Calculated properties

Within r²SCAN, cubic NpSn<sub>3</sub> (Pm-3m, No. 221) is found to have a N(E<sub>F</sub>) including spin-orbit coupling of 0.63 per eV per atom.